Computed values

- Pd8AlSe2 (C2/m): DFT (r2SCAN) orbital-resolved DOS at EF for Pd 4d (eV⁻¹ per Pd atom) 0.35, orbital-resolved DOS at EF for Al 3p (eV⁻¹ per Al atom) 0.25, orbital-resolved DOS at EF for Se 4p (eV⁻¹ per Se atom) 0.54
- Mg3Ga4Al2 (C2/m): DFT (r2SCAN) orbital-resolved DOS at EF for Ga 4s (eV⁻¹ per Ga atom) 0.062, orbital-resolved DOS at EF for Ga 4p (eV⁻¹ per Ga atom) 0.34, orbital-resolved DOS at EF for Al 3p (eV⁻¹ per Al atom) 0.15
- FeNi2Ga3 (P4/mmm): DFT (r2SCAN) orbital-resolved DOS at EF for Fe 3d (eV⁻¹ per Fe atom) 0.50, orbital-resolved DOS at EF for Ni 3d (eV⁻¹ per Ni atom) 0.41, orbital-resolved DOS at EF for Ga 4s (eV⁻¹ per Ga atom) 0.032, orbital-resolved DOS at EF for Ga 4p (eV⁻¹ per Ga atom) 0.17
- BaPd3Si2 (C2/m): DFT (r2SCAN) orbital-resolved DOS at EF for Ba 5d (eV⁻¹ per Ba atom) 0.51, orbital-resolved DOS at EF for Pd 4d (eV⁻¹ per Pd atom) 0.26, orbital-resolved DOS at EF for Si 3p (eV⁻¹ per Si atom) 0.45
- Ba4SrPd2 (Ima2): DFT (r2SCAN) orbital-resolved DOS at EF for Ba 5d (eV⁻¹ per Ba atom) 0.73, orbital-resolved DOS at EF for Sr 4d (eV⁻¹ per Sr atom) 0.65, orbital-resolved DOS at EF for Pd 4d (eV⁻¹ per Pd atom) 0.061
- BaCa2Mg (I4/mmm): DFT (r2SCAN) orbital-resolved DOS at EF for Ba 5d (eV⁻¹ per Ba atom) 1.72, orbital-resolved DOS at EF for Ca 3d (eV⁻¹ per Ca atom) 0.66
- Cr4VTe8 (P-3m1): r²SCAN+rVV10 orbital-resolved DOS at EF for Cr 3d (eV⁻¹ per Cr atom) 0.23, orbital-resolved DOS at EF for V 3d (eV⁻¹ per V atom) 0.59, orbital-resolved DOS at EF for Te 5s (eV⁻¹ per Te atom) 0.012, orbital-resolved DOS at EF for Te 5p (eV⁻¹ per Te atom) 0.27
- CoPd3As2 (Ibam): DFT (r2SCAN) orbital-resolved DOS at EF for Co 3d (eV⁻¹ per Co atom) 0.72, orbital-resolved DOS at EF for Pd 4d (eV⁻¹ per Pd atom) 0.22, orbital-resolved DOS at EF for As 4s (eV⁻¹ per As atom) 0.049, orbital-resolved DOS at EF for As 4p (eV⁻¹ per As atom) 0.32
- Ag2AsO4 (Fddd): DFT (r2SCAN) orbital-resolved DOS at EF for Ag 4d (eV⁻¹ per Ag atom) 0.47, orbital-resolved DOS at EF for As 4s (eV⁻¹ per As atom) 0.002, orbital-resolved DOS at EF for As 4p (eV⁻¹ per As atom) 0.016, orbital-resolved DOS at EF for O 2p (eV⁻¹ per O atom) 0.19
- YCoGe3 (Cmmm): DFT (r2SCAN) orbital-resolved DOS at EF for Y 4d (eV⁻¹ per Y atom) 0.56, orbital-resolved DOS at EF for Co 3d (eV⁻¹ per Co atom) 1.09, orbital-resolved DOS at EF for Ge 4s (eV⁻¹ per Ge atom) 0.025, orbital-resolved DOS at EF for Ge 4p (eV⁻¹ per Ge atom) 0.24
- Co4Rh3Ir2 (C2/m): DFT (r2SCAN) orbital-resolved DOS at EF for Co 3d (eV⁻¹ per Co atom) 0.73, orbital-resolved DOS at EF for Rh 4d (eV⁻¹ per Rh atom) 0.63, orbital-resolved DOS at EF for Ir 5d (eV⁻¹ per Ir atom) 0.76
- BaLaNi2 (Amm2): DFT (r2SCAN) orbital-resolved DOS at EF for Ba 5d (eV⁻¹ per Ba atom) 0.83, orbital-resolved DOS at EF for La 5d (eV⁻¹ per La atom) 1.07, orbital-resolved DOS at EF for La 4f (eV⁻¹ per La atom) 0.078, orbital-resolved DOS at EF for Ni 3d (eV⁻¹ per Ni atom) 0.60